Calculated properties

* Ba2 O6 Sc1 W1 (C2/m): r2SCAN+U unit cell volume (40 atoms) 580.4 Å³, volume per atom 14.51 Å³
* eta-uranium(VI) oxide: r²SCAN unit cell volume 215.8 Å³, number of atoms in the cell 16
* Ge3 Si1 Te4 (R3m): r2SCAN+rVV10 unit cell volume (hexagonal axes) 640.6 Å³, number of atoms in the cell 24
* Fe1 Ni2 Pt3 (P4/mmm): MACE-MPA-0 (machine-learned potential) unit cell volume 82.06 Å³, number of formula units Z 1
* Sb2 Te1 Y3 (P-3m1): LDA unit cell volume 167.2 Å³, number of formula units Z 1
* As3 Li1 Ti2 (P-4m2): LDA unit cell volume (6 atoms) 92.74 Å³
* Li1 Se1 (P63/mmc): CAM-B3LYP unit cell volume 157.4 Å³, number of atoms in the cell 8
* O4 W1 Zr1 (P2/c): r2SCAN+U unit cell volume 145.9 Å³, number of formula units Z 2, volume per atom 12.16 Å³
* Al1 Cu1 Rh2 (P4/mmm): WC unit cell volume (4 atoms) 51.83 Å³, volume per atom 12.96 Å³
* Al1 Hg2 Rb1 Se4 (I222): r2SCAN+rVV10 unit cell volume 473.4 Å³, number of formula units Z 2
* Cd1 In2 Se2 Te2 (Aem2): MACE-MPA-0 (machine-learned potential) unit cell volume 952.6 Å³, number of formula units Z 4
* Cu2 S2 Se2 Sn1 Zn1 (Fmm2): HSE unit cell volume 696.5 Å³, number of formula units Z 4
* Al1 Ge1 O6 Ta1 (P42nm): GGA-PBEsol unit cell volume (Z = 2) 180.5 Å³
* tetragonal titanium hydride: GGA-PBE unit cell volume 43.12 Å³, number of atoms in the cell 6
* Ca1 N1 Pd1 (P42/mmc): SevenNet-l3i5 (machine-learned potential) unit cell volume 99.63 Å³, number of formula units Z 2
* As2 La1 Ni1 (P4/nmm): PET-MAD-S 1.6 (machine-learned potential) unit cell volume (8 atoms) 162.4 Å³